DFT results

When tetragonal Ba2Sr3O(O2)4 (I4/mmm) is calculated with r²SCAN, the magnetic moment is 0.00 Bohr magnetons per atom.
When orthorhombic LaCo5P2 (Immm) is calculated with r2SCAN + spin-orbit coupling, the total spin magnetisation (μ₀M_spin) is 0.26 T.
We ran HSE06 on the As-Ge pair (AsN–GeGa) in wurtzite gallium(III) nitride (remark: shallow levels aren't counted) and found that its sole stable charge state q is 1 e.
We ran r²SCAN on monoclinic Au8ZnAl2 (C2/m) and found that its theoretical band-gap energy is 0.00 eV.